CsCu₂ICl₂ (#11) by r²SCAN+rVV10 shifted to the HSE06 gap -> refractive index at long wavelengths 1.93, electronic permittivity 3.72, refractive index at 589 nm 1.98, birefringence at long wavelengths 0.048, birefringence at 589 nm 0.060, Abbe number 25
Rb₂Li₂P₂Se₆ (#12) by r²SCAN+rVV10 shifted to the HSE06 gap -> refractive index at long wavelengths 2.16, electronic permittivity 4.67, refractive index at 589 nm 2.28, birefringence at long wavelengths 0.196, birefringence at 589 nm 0.250, onset of direct absorption at 1 per μm 2.86 eV
Tl₂CePuS₄ (#10) by r²SCAN+rVV10 shifted to the HSE06 gap -> refractive index at long wavelengths 2.37, electronic permittivity 5.63, refractive index at 589 nm 2.47, birefringence at long wavelengths 0.049, birefringence at 589 nm 0.079, onset of direct absorption at 1 per μm 2.63 eV
Rb₂HfSi₃O₉ (#176) by r²SCAN shifted to the HSE06 gap -> refractive index at long wavelengths 1.63, electronic permittivity 2.67, refractive index at 589 nm 1.65, birefringence at long wavelengths 0.023, birefringence at 589 nm 0.024, Abbe number 67
PbEuF₇ (#4) by r²SCAN shifted to the HSE06 gap -> refractive index at long wavelengths 1.47, electronic permittivity 2.17, refractive index at 589 nm 1.48, birefringence at long wavelengths 0.021, birefringence at 589 nm 0.023, Abbe number 75
Rb₂TlNbS₄ (#82) by r²SCAN+rVV10 shifted to the HSE06 gap -> refractive index at long wavelengths 2.21, electronic permittivity 4.90, refractive index at 589 nm 2.43, birefringence at long wavelengths 0.151, birefringence at 589 nm 0.174, onset of direct absorption at 1 per μm 2.55 eV
C8H12N2O6 (P21/c) by r²SCAN+rVV10 shifted to the HSE06 gap -> refractive index at long wavelengths 1.71, electronic permittivity 2.93, refractive index at 589 nm 1.76, birefringence at long wavelengths 0.213, birefringence at 589 nm 0.254, Abbe number 21
NiPd₃S₄ (#84) by r²SCAN shifted to the HSE06 gap -> refractive index at long wavelengths 3.79, electronic permittivity 14.4, refractive index at 589 nm 4.68, birefringence at long wavelengths 0.104, birefringence at 589 nm 0.760, onset of direct absorption at 1 per μm 1.41 eV
Cd₃In₂Cl₈ (#12) by r²SCAN+rVV10 shifted to the HSE06 gap -> refractive index at long wavelengths 1.91, electronic permittivity 3.66, refractive index at 589 nm 1.98, birefringence at long wavelengths 0.044, birefringence at 589 nm 0.053, Abbe number 18
La2Cu2O2SeS (P4mm) by r²SCAN shifted to the HSE06 gap -> refractive index at long wavelengths 2.51, electronic permittivity 6.31, refractive index at 589 nm 2.66, birefringence at long wavelengths 0.102, birefringence at 589 nm 0.142, Abbe number 12
BeGa₂S₄ (#82) by r²SCAN shifted to the HSE06 gap -> refractive index at long wavelengths 2.34, electronic permittivity 5.47, refractive index at 589 nm 2.43, birefringence at long wavelengths 0.006, birefringence at 589 nm 0.006, Abbe number 21
SrMgUO₅ (#15) by r²SCAN shifted to the HSE06 gap with spin–orbit coupling -> refractive index at long wavelengths 1.87, electronic permittivity 3.50, refractive index at 589 nm 1.91, birefringence at long wavelengths 0.041, birefringence at 589 nm 0.035, Abbe number 30
C20H20AgF6N4Sb (I-4) by r²SCAN+rVV10 shifted to the HSE06 gap -> refractive index at long wavelengths 1.66, electronic permittivity 2.74, refractive index at 589 nm 1.69, birefringence at long wavelengths 0.017, birefringence at 589 nm 0.019, Abbe number 29
CsCeHgBr₆ (#149) by r²SCAN+rVV10 shifted to the HSE06 gap -> refractive index at long wavelengths 1.71, electronic permittivity 2.93, refractive index at 589 nm 1.74, birefringence at long wavelengths 0.013, birefringence at 589 nm 0.016, Abbe number 35
Rb₂KTl₃F₆ (#12) by r²SCAN shifted to the HSE06 gap -> refractive index at long wavelengths 1.74, electronic permittivity 3.01, refractive index at 589 nm 1.78, birefringence at long wavelengths 0.037, birefringence at 589 nm 0.048, Abbe number 26
CsKTcF₆ (#163) by r²SCAN shifted to the HSE06 gap -> refractive index at long wavelengths 1.43, electronic permittivity 2.06, refractive index at 589 nm 1.44, birefringence at long wavelengths 0.009, birefringence at 589 nm 0.010, Abbe number 62